DFT results

| formula | space group | system | method | remark | result |
|---|---|---|---|---|---|
| InSbSSe₂ | P3m1, trigonal | shear strain of +1.5% between the [112̄0] and [11̄00] directions | HSE06+D3(BJ) | - | theoretical band-gap energy 0.7 eV |
| C4H4CuIN2S | P-1 | - | r2SCAN+rVV10 | - | E_hull 225 meV atom⁻¹; cohesive energy of the solid 4.55 eV/atom; mass density 2.94 g/cm³; spin-orbit-corrected formation energy per atom -0.052 eV/atom |
| LaBi(100)/ScN(100) stack | - | - | r2SCAN+rVV10 | - | minimum atom–atom distance between film and substrate 2.80 angstrom; interface dipole potential step ΔV 0.35 eV |
| Sc5Rh3 | P63/mcm | - | r²SCAN | - | optical dielectric constant (real part, 633 nm) -0.04; ε″(633 nm) 18 |
| Sr₂Fe₄CP₃ | Amm2, orthorhombic | - | r²SCAN | - | cell volume per atom 16 Å3/atom |
| CrB-type MoB | - | absolute temperature 600 K | r²SCAN | - | phonon frequency below which 50% of the heat is carried 156 cm⁻¹; phonon frequency below which 90% of the heat is carried 202 cm⁻¹ |
| LiNbO3-type ZnGeO₃ | R3c, rhombohedral | chromium substituting for zinc, defect formation energy minimized over growth conditions | r2SCAN with HSE06 band edges | further charges may be stable | formation energy E_f of the defect with charge +4 for a Fermi level at the top of the valence band -4.54 eV; formation energy E_f of the defect with charge +3 for a Fermi level at the top of the valence band -4.35 eV; formation energy E_f of the defect with charge +2 for a Fermi level at the top of the valence band -3.88 eV; formation energy E_f of the defect with charge +1 for a Fermi level at the top of the valence band -2.81 eV |
| Ag6Ga3Al2 | R-3m | - | r²SCAN | - | bulk modulus B0 93 GPa |
| CaGa₂O₄ | P2₁, monoclinic | - | r²SCAN | - | mean first-shell distance at the Ca site 2.496 angstrom |
| SmCdGa | P6̄2m, hexagonal | free holes | HSE | - | Seebeck coefficient α for a doping density of 1e+18/cm³ at 600 K -23 μV K⁻¹; Seebeck coefficient α for a doping density of 1e+19/cm³ at 600 K -23 μV K⁻¹; Seebeck coefficient α for a doping density of 1e+20/cm³ at 600 K -22 μV K⁻¹; Seebeck coefficient α for a doping density of 1e+21/cm³ at 600 K 32 μV K⁻¹ |
| ZrTiRu | P4/nmm | - | r²SCAN | - | average QTAIM charge of Zr 0.86 e; average QTAIM charge of Ti 0.96 e; average QTAIM charge of Ru -1.74 e |
| Nd₃Si₂O₈Cl | Pnma, orthorhombic | absolute temperature 600 K | r²SCAN | - | κL along a in a single 100 nm grain 2.1 W/m·K; b-axis lattice thermal conductivity of a single 100 nm grain 1.6 W/m·K; κL along c in a single 100 nm grain 1.9 W/m·K |
| (001) monoclinic PrSc₃(BO₃)₄ surface | - | outermost layer 2 O, subsurface Sc and, on the other side, outermost layer O, subsurface O and B | r²SCAN | - | mean E_surf 0.95 J/m2; height of occupied surface states above the valence-band maximum (VBM) 0.77 eV; azimuthally averaged mean surface stress (tensile > 0) 1.4 N/m |
| NaLi₅H₄At₂ | C222, orthorhombic | - | GGA-PBEsol | without LO-TO splitting | highest Γ-point phonon frequency 864 cm⁻¹ |
| Bi₁₂SnO₂₀ | I23, cubic | electron transport | r2SCAN + SOC | - | (PF/τ)_max (300 K) 6.5 ×10¹⁰ W/(m K² s); (PF/τ)_max (600 K) 15 ×10¹⁰ W/(m K² s); (PF/τ)_max (900 K) 20 ×10¹⁰ W/(m K² s) |
| tetragonal perovskite SrTaO₂N | - | electron transport | r2SCAN + SOC | The undoped crystal's own electrons and holes change the coefficient by 10 μV/K or more up to 10¹⁸ per cm³ at 900 K, and the second set's often at heavier doping and lower temperature too. Those values hang on the gap, and on giving electrons and holes the same relaxation time. r2SCAN usually makes a gap too narrow. HSE06 gives these bands a gap of 1.94 eV | Seebeck coefficient α for a doping density of 1e+18/cm³ at 600 K -640 μV K⁻¹; Seebeck coefficient α for a doping density of 1e+19/cm³ at 600 K -444 μV K⁻¹; Seebeck coefficient α for a doping density of 1e+20/cm³ at 600 K -262 μV K⁻¹; Seebeck coefficient α for a doping density of 1e+21/cm³ at 600 K -101 μV K⁻¹ |
| PbSe2 | Pa-3 | - | r2SCAN + SOC | The undoped crystal's own electrons and holes change the coefficient by 10 μV/K or more up to 10¹⁸ per cm³ at 300 K, up to 10¹⁹ at 600 K and up to 10¹⁹ at 900 K, and the second set's often at heavier doping and lower temperature too. Those values hang on the gap, and on giving electrons and holes the same relaxation time. r2SCAN usually makes a gap too narrow. HSE06 gives these bands a gap of 0.32 eV | S (undoped, τ ∝ 1/DOS, 300 K) -197 μV K⁻¹; S (undoped, τ ∝ 1/DOS, 600 K) -57 μV K⁻¹; S (undoped, τ ∝ 1/DOS, 900 K) 34 μV K⁻¹ |
| CdReO₄Br | C2/m, monoclinic | - | r²SCAN | - | electron effective mass m* 4.70 mₑ |
| Cs₂Th(AsO₄)₂ | I4₁/amd, tetragonal | - | r²SCAN | - | Pugh's ratio B/G 2.57; vl 4.56 km s⁻¹; shear wave velocity 2.31 km s⁻¹; average acoustic velocity 2.59 km s⁻¹; Debye temperature θD 287 K; minimum phonon thermal conductivity 0.71 W/m·K |
| LaNi₄Au | F4̄3m, cubic | - | r²SCAN | - | cell volume per atom 15 Å3/atom |
| CsCuFe₂Br₈ | C2/m, monoclinic | - | r2SCAN+U+rVV10 | - | E_hull 79 meV atom⁻¹; mass density 4.09 g/cm³ |
| amorphous Y1O1.09N0.27 on Si | - | - | r2SCAN with hybrid band edges | a learned potential made the glass; this method failed its lab check | CBO (barrier for electrons) 1.18 eV; VBO (barrier for holes) 1.503 eV |
| Hf4CoGa | I422 | - | r²SCAN | - | product of resistivity and electron mean free path along the least favourable axis 41.3 ×10⁻¹⁶ Ω m²; current spin polarization 36 % |
| LaTaO₄ | Cmc2₁, orthorhombic | -3.6% equibiaxial strain in (010), other strain components zero | HSE06+BSE | doubtful | lowest direct exciton binding energy 0.396 eV; n(589 nm) with excitonic effects 2.256 |